Calculated properties

compound & space group & measured & functional & result \\
\hline
Pt$_{5}$Cu & #12 & - & DFT-r2SCAN & shear modulus 73.2 GPa; E-modulus 200 GPa; ν 0.37; density ρ 19.5 g/cm^3; bulk modulus 253 GPa; universal anisotropy factor A$_{U}$ 0.45 \\
montebrasite (LiAl(PO$_{4}$)(OH)) & - & density = 2.99 g/cm³ (montebrasite) & DFT-r2SCAN & shear modulus 82.0 GPa; E-modulus 199 GPa; ν 0.21; density ρ 3.02 g/cm^3; bulk modulus 115 GPa; universal anisotropy factor A$_{U}$ 0.22 \\
Ti$_{4}$AgIn$_{3}$ & #139 & - & DFT-r2SCAN & shear modulus 59.0 GPa; E-modulus 148 GPa; ν 0.26; density ρ 7.12 g/cm^3; bulk modulus 103 GPa; universal anisotropy factor A$_{U}$ 0.88 \\
Ti$_{6}$InAl & #187 & - & DFT-r2SCAN & shear modulus 45.2 GPa; E-modulus 119 GPa; ν 0.32; density ρ 5.12 g/cm^3; bulk modulus 109 GPa; universal anisotropy factor A$_{U}$ 0.82 \\
Rh$_{3}$Te$_{8}$ & #148 & - & r2SCAN+rVV10 & shear modulus 50 GPa; E-modulus 121 GPa \\
ScNiRu & #74 & - & DFT-r2SCAN & shear modulus 66.6 GPa; E-modulus 178 GPa; ν 0.33; density ρ 7.66 g/cm^3; bulk modulus 177 GPa; universal anisotropy factor A$_{U}$ 0.35 \\
AgIn3Se5 & P1 & - & r2SCAN+rVV10 & shear modulus 15.3 GPa; E-modulus 40.1 GPa; ν 0.31; density ρ 5.59 g/cm^3; bulk modulus 35.0 GPa; universal anisotropy factor A$_{U}$ 1.4 \\
C$_{10}$H$_{6}$Cl$_{6}$N$_{2}$Zn & #117 & - & r2SCAN+rVV10 & shear modulus 7.7 GPa; E-modulus 20.2 GPa; ν 0.31; density ρ 2.14 g/cm^3; bulk modulus 17.2 GPa; universal anisotropy factor A$_{U}$ 1.5 \\
Ca$_{3}$Mg$_{7}$Rh$_{4}$ & #12 & - & DFT-r2SCAN & shear modulus 25.5 GPa; E-modulus 67.1 GPa; ν 0.31; density ρ 3.99 g/cm^3; bulk modulus 59.7 GPa; universal anisotropy factor A$_{U}$ 0.69 \\
Cs3MnI5 & I4/mcm & - & r2SCAN+U+rVV10 & shear modulus 6.8 GPa; E-modulus 17.1 GPa; ν 0.25; density ρ 4.34 g/cm^3; bulk modulus 11.4 GPa; universal anisotropy factor A$_{U}$ 0.90 \\
MgHgSn2As4 & I-4 & - & r2SCAN+rVV10 & shear modulus 24.6 GPa; E-modulus 64.4 GPa; ν 0.31; density ρ 5.71 g/cm^3; bulk modulus 56.4 GPa; universal anisotropy factor A$_{U}$ 0.80 \\
strontium iodate & #2 & density = 5.045 g/cm³ (288 K) & DFT-r2SCAN & shear modulus 22.5 GPa; E-modulus 56.3 GPa; ν 0.25; density ρ 5.00 g/cm^3; bulk modulus 37.6 GPa; universal anisotropy factor A$_{U}$ 0.33 \\
Ag$_{4}$Au$_{3}$ & #71 & - & DFT-r2SCAN & shear modulus 29.4 GPa; E-modulus 81.7 GPa; ν 0.39; density ρ 14 g/cm^3; bulk modulus 124 GPa; universal anisotropy factor A$_{U}$ 1.0 \\
Sr$_{2}$MnSbO$_{6}$ & #87 & - & r2SCAN+U & shear modulus 78.1 GPa; E-modulus 200 GPa; ν 0.28; density ρ 5.95 g/cm^3; bulk modulus 148 GPa; universal anisotropy factor A$_{U}$ 0.30 \\
Pr(HPO3)(H2PO2)·2H2O & P212121 & - & r2SCAN+rVV10 & shear modulus 14.0 GPa; E-modulus 34.6 GPa; ν 0.24; density ρ 2.83 g/cm^3; bulk modulus 19.8 GPa; universal anisotropy factor A$_{U}$ 3.2 \\
BaZn(CO3)F2 & P63/m & - & DFT-r2SCAN & shear modulus 35.2 GPa; E-modulus 90.4 GPa; ν 0.29; density ρ 4.99 g/cm^3; bulk modulus 66.1 GPa; universal anisotropy factor A$_{U}$ 0.25 \\
IrIn$_{2}$Ga & #141 & - & DFT-r2SCAN & shear modulus 28.2 GPa; E-modulus 74.9 GPa; ν 0.33; density ρ 6.79 g/cm^3; bulk modulus 71.1 GPa; universal anisotropy factor A$_{U}$ 8.8 \\
MnGaAl$_{2}$ & #139 & - & DFT-r2SCAN & shear modulus 54.3 GPa; E-modulus 135 GPa; ν 0.24; density ρ 5.07 g/cm^3; bulk modulus 86.1 GPa; universal anisotropy factor A$_{U}$ 0.30 \\
Ba7Bi(BO3)6 & R-3 & - & DFT-r2SCAN & shear modulus 28.0 GPa; E-modulus 73.1 GPa; ν 0.31; density ρ 5.17 g/cm^3; bulk modulus 60.1 GPa; universal anisotropy factor A$_{U}$ 0.46 \\
silver niobate & #161 & AgNbO3 (phase not stated): density = 6.8 g/cm³ (theoretical (X-ray) density) & DFT-r2SCAN & shear modulus 35.0 GPa; E-modulus 97.2 GPa; ν 0.39; density ρ 6.73 g/cm^3; bulk modulus 145 GPa; universal anisotropy factor A$_{U}$ 1.9 \\
Ni4MnMg & F-43m & - & DFT-r2SCAN & shear modulus 77.4 GPa; E-modulus 198 GPa; ν 0.28; density ρ 7.01 g/cm^3; bulk modulus 151 GPa; universal anisotropy factor A$_{U}$ 0.17 \\
scheelite-type BaWO4 & I41/a & density = 6.4 g/cm³ (tetragonal), bulk modulus = 57 GPa & DFT-r2SCAN & shear modulus 26.2 GPa; E-modulus 69.1 GPa; ν 0.32; density ρ 6.33 g/cm^3; bulk modulus 62.8 GPa; universal anisotropy factor A$_{U}$ 0.63 \\
CaV$_{3}$O$_{6}$ & #5 & - & r2SCAN+U & shear modulus 89 GPa; E-modulus 226 GPa \\
Sc2FeC2 & C2/m & - & DFT-r2SCAN & shear modulus 73 GPa; E-modulus 182 GPa \\
UHf$_{3}$C$_{4}$ & #166 & - & DFT-r2SCAN & shear modulus 152 GPa; E-modulus 373 GPa \\
RuCu$_{4}$Zn$_{5}$ & #47 & - & DFT-r2SCAN & shear modulus 42.7 GPa; E-modulus 117 GPa; ν 0.37; density ρ 8.96 g/cm^3; bulk modulus 145 GPa; universal anisotropy factor A$_{U}$ 15 \\
HfFe$_{4}$Al$_{8}$ & #139 & - & DFT-r2SCAN & shear modulus 95.8 GPa; E-modulus 231 GPa; ν 0.21; density ρ 5.64 g/cm^3; bulk modulus 132 GPa; universal anisotropy factor A$_{U}$ 0.34 \\
Ca$_{2}$YN$_{2}$ & #166 & - & r2SCAN+rVV10 & shear modulus 21 GPa; E-modulus 57 GPa \\
Y$_{2}$CoNi & #11 & - & DFT-r2SCAN & shear modulus 26.1 GPa; E-modulus 69.7 GPa; ν 0.34; density ρ 6.01 g/cm^3; bulk modulus 70.2 GPa; universal anisotropy factor A$_{U}$ 0.65 \\
Y$_{9}$Mg$_{5}$Pt$_{4}$ & #123 & - & DFT-r2SCAN & shear modulus 26.7 GPa; E-modulus 69.5 GPa; ν 0.30; density ρ 6.19 g/cm^3; bulk modulus 58.7 GPa; universal anisotropy factor A$_{U}$ 0.94 \\
FeSn2 & Fddd & - & DFT-r2SCAN & shear modulus 36.8 GPa; E-modulus 95.4 GPa; ν 0.29; density ρ 8.25 g/cm^3; bulk modulus 76.9 GPa; universal anisotropy factor A$_{U}$ 0.23 \\
ZrCuGa$_{2}$ & #123 & - & DFT-r2SCAN & shear modulus 72 GPa; E-modulus 180 GPa \\